At the r2SCAN meta-GGA level, MgCr2Pd8 (C2/m, monoclinic) shows a shortest Cr–Pd bond length of 2.67 Å and a shortest Mg–Pd bond length of 2.72 Å.

At the r2SCAN meta-GGA level, GaMo4S8 (F-43m, cubic) shows an energy above hull (E_hull) of 0.0 meV per atom, an E_coh per atom of 4.69 eV/atom and a mass density of 5.03 g/cm3.